[r2SCAN with spin–orbit coupling] triclinic C6H9N5O4 [P-1, no. 2]: energy separation of the spin-split valence bands = 0.00 meV, valence-band spin-splitting coefficient α = 0.00 eV Å, SOC-induced conduction-band spin splitting = 0.00 meV, conduction band spin splitting parameter αc = 0.00 eV Å
[r2SCAN with spin–orbit coupling] AgTa3O8 [Ibam]: energy separation of the spin-split valence bands = 0.00 meV, valence-band spin-splitting coefficient α = 0.00 eV Å, SOC-induced conduction-band spin splitting = 0.00 meV, conduction band spin splitting parameter αc = 0.00 eV Å
[r2SCAN with spin–orbit coupling] Cu3AsS3 [C2/c]: energy separation of the spin-split valence bands = 0.00 meV, valence-band spin-splitting coefficient α = 0.00 eV Å, SOC-induced conduction-band spin splitting = 0.00 meV, conduction band spin splitting parameter αc = 0.00 eV Å
[r2SCAN with spin–orbit coupling] tetragonal Li2B4O7 [I41cd, no. 110]: energy separation of the spin-split valence bands = 0.00 meV, SOC-induced conduction-band spin splitting = 0.00 meV
[r2SCAN with spin–orbit coupling] Fr2SeF6 [P-3m1]: energy separation of the spin-split valence bands = 0.00 meV, valence-band spin-splitting coefficient α = 0.00 eV Å, SOC-induced conduction-band spin splitting = 0.00 meV, conduction band spin splitting parameter αc = 0.00 eV Å
[r2SCAN with spin–orbit coupling] scheelite-type ZrSiO4: energy separation of the spin-split valence bands = 0.00 meV, valence-band spin-splitting coefficient α = 0.00 eV Å, SOC-induced conduction-band spin splitting = 0.00 meV, conduction band spin splitting parameter αc = 0.00 eV Å
[r2SCAN with spin–orbit coupling] Cs2PaSeI5 [I4mm]: energy separation of the spin-split valence bands = 0.00 meV, valence-band spin-splitting coefficient α = 0.08 eV Å, SOC-induced conduction-band spin splitting = 9 meV, conduction band spin splitting parameter αc = 0.05 eV Å
[r2SCAN with spin–orbit coupling] monoclinic Ba2Ca(VO)2(PO4)4 [Pc, no. 7]: energy separation of the spin-split valence bands = 0.00 meV, SOC-induced conduction-band spin splitting = 0.00 meV
[r2SCAN with spin–orbit coupling] orthorhombic TaF5 [Pnma, no. 62]: energy separation of the spin-split valence bands = 0.00 meV, valence-band spin-splitting coefficient α = 0.00 eV Å, SOC-induced conduction-band spin splitting = 0.00 meV, conduction band spin splitting parameter αc = 0.00 eV Å
[r2SCAN with spin–orbit coupling] monoclinic B4TeO8 [C2/c, no. 15]: energy separation of the spin-split valence bands = 0.00 meV, valence-band spin-splitting coefficient α = 0.00 eV Å, SOC-induced conduction-band spin splitting = 0.00 meV, conduction band spin splitting parameter αc = 0.00 eV Å
[r2SCAN with spin–orbit coupling] Rb2PbCeS4 [P2/m]: energy separation of the spin-split valence bands = 0.00 meV, valence-band spin-splitting coefficient α = 0.00 eV Å, SOC-induced conduction-band spin splitting = 0.00 meV, conduction band spin splitting parameter αc = 0.00 eV Å
[r2SCAN with spin–orbit coupling] cubic KTaF6 [Fm-3m, no. 225]: energy separation of the spin-split valence bands = 0.00 meV, valence-band spin-splitting coefficient α = 0.00 eV Å, split-off gap in the conduction band = 0.48 eV, SOC-induced conduction-band spin splitting = 0.00 meV, conduction band spin splitting parameter αc = 0.00 eV Å
[r2SCAN with spin–orbit coupling] C11H15Cl6NO3 [P21]: energy separation of the spin-split valence bands = 0.00 meV, SOC-induced conduction-band spin splitting = 2 meV
[r2SCAN with spin–orbit coupling] rhombohedral CeAg2TeO6 [R-3, no. 148]: energy separation of the spin-split valence bands = 0.00 meV, valence-band spin-splitting coefficient α = 0.00 eV Å, SOC-induced conduction-band spin splitting = 0.00 meV, conduction band spin splitting parameter αc = 0.00 eV Å
[r2SCAN with spin–orbit coupling] trigonal Rb3SrCd2F9 [P-3m1, no. 164]: energy separation of the spin-split valence bands = 0.00 meV, valence-band spin-splitting coefficient α = 0.00 eV Å, SOC-induced conduction-band spin splitting = 0.00 meV, conduction band spin splitting parameter αc = 0.00 eV Å
[r2SCAN with spin–orbit coupling] monoclinic Na2CaPbCl8 [P2/m, no. 10]: energy separation of the spin-split valence bands = 0.00 meV, valence-band spin-splitting coefficient α = 0.00 eV Å, SOC-induced conduction-band spin splitting = 0.00 meV, conduction band spin splitting parameter αc = 0.00 eV Å
[r2SCAN with spin–orbit coupling] monoclinic BiGaAl2Se6 [C2/c, no. 15]: energy separation of the spin-split valence bands = 0.00 meV, valence-band spin-splitting coefficient α = 0.00 eV Å, SOC-induced conduction-band spin splitting = 0.00 meV, conduction band spin splitting parameter αc = 0.00 eV Å
[r2SCAN with spin–orbit coupling] rhombohedral LiCuSn2Cl6 [R3, no. 146]: energy separation of the spin-split valence bands = 19 meV, valence-band spin-splitting coefficient α = 0.06 eV Å, SOC-induced conduction-band spin splitting = 3 meV, conduction band spin splitting parameter αc = 0.10 eV Å
[r2SCAN with spin–orbit coupling] Pb2ScPaO6 [C2/m]: energy separation of the spin-split valence bands = 0.00 meV, valence-band spin-splitting coefficient α = 0.00 eV Å, SOC-induced conduction-band spin splitting = 0.00 meV, conduction band spin splitting parameter αc = 0.00 eV Å
[r2SCAN with spin–orbit coupling] orthorhombic Bi2GeS4 [Pnma, no. 62]: energy separation of the spin-split valence bands = 0.00 meV, valence-band spin-splitting coefficient α = 0.00 eV Å, SOC-induced conduction-band spin splitting = 0.00 meV, conduction band spin splitting parameter αc = 0.00 eV Å
[r2SCAN with spin–orbit coupling] trigonal KAl(SeO4)2 [P-3, no. 147]: energy separation of the spin-split valence bands = 0.00 meV, valence-band spin-splitting coefficient α = 0.00 eV Å, SOC-induced conduction-band spin splitting = 0.00 meV, conduction band spin splitting parameter αc = 0.00 eV Å
[r2SCAN with spin–orbit coupling] triclinic LiMoS2 [P-1, no. 2]: energy separation of the spin-split valence bands = 0.00 meV, valence-band spin-splitting coefficient α = 0.00 eV Å, SOC-induced conduction-band spin splitting = 0.00 meV, conduction band spin splitting parameter αc = 0.00 eV Å
[r2SCAN with spin–orbit coupling] Ba2SnS4 [Pna21]: energy separation of the spin-split valence bands = 0.00 meV, valence-band spin-splitting coefficient α = 0.07 eV Å, SOC-induced conduction-band spin splitting = 0.00 meV
[r2SCAN with spin–orbit coupling] RbLiThTe3 [Cmcm]: energy separation of the spin-split valence bands = 0.00 meV, valence-band spin-splitting coefficient α = 0.00 eV Å, SOC-induced conduction-band spin splitting = 0.00 meV, conduction band spin splitting parameter αc = 0.00 eV Å